Fe7Si4O16 (space group No. 14) by a symmetry test for piezoelectricity => largest harvesting figure e31,f²/ε 0.0 GPa, hydrostatic piezoelectric coefficient 0.0 pC/N, largest piezoelectric shear coefficient 0.0 pC/N, largest coupling of a shear thickness vibration 0.0 %